DFT results

HfTi3N (Amm2, #38) by r2SCAN → unit cell volume 156.2 Å³, number of atoms in the cell 10, volume per atom 15.62 Å³
SrYB2O6 (R-3, #148) by MACE-MPA-0 (machine-learned potential) → unit cell volume (hexagonal axes) 416.7 Å³, number of formula units Z 3
Nb4InAlC2 (P-6m2) by PBEsol → unit cell volume (8 atoms) 119.4 Å³, volume per atom 14.93 Å³
Cs3KAg2P2 (Pm, #6) by PBEsol+D3 → unit cell volume 248.6 Å³, number of atoms in the cell 8, volume per atom 31.08 Å³
BaWS4 (I41/amd, #141) by PBEsol → unit cell volume 746.0 Å³, number of atoms in the cell 24
Li2O (Pn-3m, #224) by vdW-DF-cx → unit cell volume (6 atoms) 76.07 Å³, volume per atom 12.68 Å³
K2US4 (I4/mmm, #139) by r²SCAN+rVV10 → unit cell volume (14 atoms) 414.1 Å³
Ba3GeCl2 (C2/m, #12) by r²SCANh → unit cell volume (24 atoms) 891.1 Å³
HfAlC2 (R-3m, #166) by PW91 → unit cell volume (hexagonal axes, 12 atoms) 137.2 Å³, volume per atom 11.43 Å³
CrF3·3H2O (R3m, #160) by r²SCAN+U+rVV10 → unit cell volume (hexagonal axes, 39 atoms) 338.9 Å³
K2Mo2Br5Cl3 (C2, #5) by r2SCAN → unit cell volume 728.6 Å³, number of formula units Z 2
zinc-blende AlAs (F-43m, #216) by GFN1-xTB (tight binding) → unit cell volume 173.6 Å³, number of formula units Z 4